The point defect Si_P in AgPS3 (#12) was studied in the study of a defect in HSE06 (on r2SCAN+rVV10's structures), where its HSE06 defect acceptor level above the VBM equals 0.36 eV and its HSE06-calculated depth ΔE of the deepest defect level from the closer of E_c and E_v equals 0.36 eV.